Calculated properties

- NiPtSi2 [Pmn21]: r2SCAN meta-GGA volume of the conventional unit cell 108.9 Å³, number of atoms in the cell 8
- Al$_{2}$SrSiP [P3m1]: r2SCAN meta-GGA volume of the conventional unit cell 109.5 Å³, number of formula units Z 1
- ordered RbAlSi$_{0.5}$Ge$_{0.5}$ [Amm2]: r²SCANh volume of the conventional unit cell 367.1 Å³, number of atoms in the cell 12
- LiInO [C2/m]: DFT (PBE) volume of the conventional unit cell (24 atoms) 406.5 Å³